Simulation summary

- MgAg6Ga [P4/mmm]: DFT (r2SCAN) reflectance dip wavelength 410 nm, minimum reflectance of the dip 54 %
- Cd4HgZnS6 [P3m1, #156], neutral V_Cd (site 4 of 4), calculated in a cell of 36 atoms: r2SCAN+D3(BJ)-ATM (remark: doubtful: the moment doesn't fit the electron count, so bands are partly filled on this k-mesh) net magnetic moment of the simulation cell (spin only) 0.721 μB, largest local spin magnetic moment μ_spin 0.098 μB
- Rb4CuSi2O7 [P-1, #2]: DFT (r2SCAN) ΔE_hull 1 meV/atom, atomization energy per atom 4.83 eV per atom, volumetric mass density 3.68 g/cm³
- Cs2Rb4ZnFeO5 [Cm, #8]: r2SCAN+U shifted to the HSE06 gap refractive index in the long-wavelength limit 1.82, optical dielectric constant 3.32, index of refraction at 589 nm 1.90, zero-frequency electronic birefringence Δn(0) 0.018, birefringence (λ = 589 nm) 0.032, direct absorption edge (α = 1 μm⁻¹) 2.57 eV
- UHf2S6 [C2/m, #12]: hybrid DFT (HSE06) theoretical smallest valence-to-conduction band separation at the same k-point 1.77 eV
- barium arsenate (Ba3(AsO4)2) [R-3m, #166], small electron polaron: DFT (r2SCAN) energy gain of the trapped state over the delocalized state 0.97 eV, depth of the level below the bottom of the conduction band 3.49 eV, structural distortion energy ΔE_dist 2.52 eV, activation energy for hopping 0.97 eV
- C9H11O3N [P1, #1]: r2SCAN+rVV10 V_zz(N) -6.20 ×10²¹ V/m², EFG asymmetry parameter η at the N site 0.36, magnitude of e²qQ/h at the N site 3.06 MHz, maximum nitrogen nuclear quadrupole resonance (NQR) frequency 2.57 MHz
- AlIn3NP3 [Cm], +2.4% shear strain between [100] and [010]: hybrid DFT (HSE06) theoretical E_g (direct) 0.486 eV
- HfTa2Se6 [C2/m, #12]: r2SCAN+rVV10 partial DOS of Hf 5d states at E_F per eV and Hf atom 0.28, partial DOS of Ta 5d states at E_F per eV and Ta atom 1.44, partial DOS of Se 4p states at E_F per eV and Se atom 0.20
- Bi2O2Se [C2/c]: r2SCAN+rVV10 maximum phonon wavenumber 539 cm^-1, highest LO phonon frequency at Γ 539 cm^-1, mean phonon frequency 193 cm^-1, Debye temperature Θ_D based on the mean phonon frequency ⟨ω⟩ 370 K, largest phonon DOS gap 16 cm^-1, zero-point energy correction 35.9 meV/atom
- V6FeRu [Pm-3, #200]: r2SCAN + SOC m_L(Fe) with spins along the a direction 0.031 μB
- glassy Ge–O (33.3 at.% Ge and 66.7 at.% O), F_i, mean value for the sites sampled: hybrid DFT (HSE06) (remark: this method missed its lab check; a learned potential made the glass) E_t − E_V, vertical transition 0 → -1 4.23 eV, vertical charge transition level below the CBM, charge 0 to -1 0.99 eV
- CaNb2O4(100) on a Cu2ZnGeTe4(100) substrate: r2SCAN+rVV10 interfacial work of separation 1.22 J m⁻², minimum atom–atom distance between film and substrate 2.64 Å
- Ca2PdIn3 [P6_3/mmc, #194]: DFT (r2SCAN) D(E_F) 0.34 per eV per atom
- amorphous Hf67Sr33 oxide: r2SCAN+rVV10 (remark: a learned potential made the glass) average BEC of Hf 4.66 e, average BEC of O -2.38 e, average BEC of Sr 2.58 e
- thortveitite-type scandium pyrogermanate, Ru_Ge, 1 of 6 replaced: DFT (PBEsol) ΔE_sub 4.1 eV
- RhPdPt2 [P4/mmm, #123]: DFT (r2SCAN) optical reflectivity R at 450 nm 71 %, optical reflectivity R at 550 nm 76 %, optical reflectivity R at 633 nm 77 %, optical reflectivity R at 650 nm 77 %
- Mg4IrPtSn2 [P-6m2, #187]: DFT (r2SCAN) imaginary part of the dielectric constant due to interband transitions at 0.5 eV 29, imaginary part of the dielectric constant due to interband transitions at 0.75 eV 21, imaginary part of the dielectric constant due to interband transitions at 1 eV 18, imaginary part of the dielectric constant due to interband transitions at 1.25 eV 12, imaginary part of the dielectric constant due to interband transitions at 1.5 eV 13, imaginary part of the dielectric constant due to interband transitions at 2 eV 17
- CuSi [Immm, #71]: DFT (r2SCAN) line resistivity at 8 nm linewidth and 300 K (square cross-section, r2SCAN with any spin-orbit coupling correction) 14.4 μΩ·cm, electron Drude lifetime τ_D at T = 300 K from r2SCAN, with spin–orbit correction if any 15.2 fs, phonon contribution to the resistivity at 77 K from Ziman's formula with the r2SCAN functional and any spin-orbit coupling (SOC) correction 0.90 μΩ·cm, ħω_p (r2SCAN, incl. any SOC correction) 6.57 eV, relative increase in electron-phonon resistivity with temperature at 300 K in r²SCAN (spin-orbit correction included, if any) 0.395 % per K, maximum-to-minimum directional resistivity ratio from r2SCAN with any spin-orbit coupling correction 1.31
- MgZnSe2 [P-4m2, #115], at a pressure of 4 GPa: DFT (r2SCAN) mean atomic volume 23 A^3/atom
- ZrTi2VC4 [C2/m, #12]: PET-MAD-S 1.6 (machine-learned potential) (remark: without LO-TO splitting) highest phonon wavenumber at q = 0 (without LO–TO splitting) 731 cm^-1
- K2HfTe2Br [P-3m1, #164]: r2SCAN+rVV10 (remark: the magnetic order is undecided) magnetization M 0.0 μB/atom
- Mg5In4 [P6_3/mcm, #193]: DFT (r2SCAN) plasma energy ħω_p 6.61 eV, root-mean-square Fermi velocity 9.92 ×10⁵ m/s, bulk resistivity × electron mean free path 11.7 ×10⁻¹⁶ Ω m², minimum plasma frequency 6.39 eV, ω_p,max 7.02 eV, electrical resistivity times electron mean free path (ρ·λ) for transport along the best axis 10.8 ×10⁻¹⁶ Ω m²
- Fe2WGa [Fm-3m, #225]: DFT (r2SCAN) plasma energy ħω_p 3.93 eV, root-mean-square Fermi velocity 4.40 ×10⁵ m/s, bulk resistivity × electron mean free path 15.2 ×10⁻¹⁶ Ω m²
- Ga4SnS7 [Pc, #7]: DFT (r2SCAN) Frohlich constant for electrons 2.03, polaronic binding energy of a conduction electron 42 meV, electron polaron mass 0.62 m0, hole Fröhlich coupling constant 3.93, E_bind of the hole polaron 85 meV, mean longitudinal optical phonon energy 21 meV
- AgAuSbTe3 [P21/m]: r2SCAN+rVV10 D(E_F) 0.38 per eV per atom
- NiPdPtCu [I-4m2]: DFT (r2SCAN) enthalpy of formation -0.1 eV per atom
- scandium zirconate (Sc4Zr3O12) [P1, #1], free holes: HSE06 + SOC (remark: The holes are so heavy that they may hop rather than move in bands, which the calculation assumes) Seebeck coefficient S at T = 900 K and doping concentration 1e+18 cm⁻³ 809 μV K⁻¹, Seebeck coefficient S at T = 900 K and doping concentration 1e+19 cm⁻³ 610 μV K⁻¹, Seebeck coefficient S at T = 900 K and doping concentration 1e+20 cm⁻³ 412 μV K⁻¹, Seebeck coefficient S at T = 900 K and doping concentration 1e+21 cm⁻³ 214 μV K⁻¹
- PbSnS2 [Amm2, #38], (001)-plane biaxial strain: -1%: r2SCAN+rVV10 theoretical VBM–CBM gap 0.5 eV; vs measured: unstrained PbSnS2 (Pnma): optical gap = 1.05 eV
- RbCu(SeO4)2 [C2/m, #12]: DFT (r2SCAN) magnitude of e²qQ/h at the Cu site 77.5 MHz, maximum copper nuclear quadrupole resonance (NQR) frequency 38.8 MHz, V_zz(Se) -10.3 ×10²¹ V/m², EFG asymmetry parameter η at the Se site 0.58
- La2Ni3AgSn4 [P-4m2, #115]: DFT (r2SCAN) density of states at the Fermi level with spin-orbit coupling 0.50 per eV per atom
- rock-salt CaSe [Fm-3m]: DFT (PBEsol) ν (Hill average) 0.227, speed of sound (longitudinal, polycrystalline) 5.021 km s⁻¹, isotropic aggregate V_S 2.984 km s⁻¹, θ_D^el 335.2 K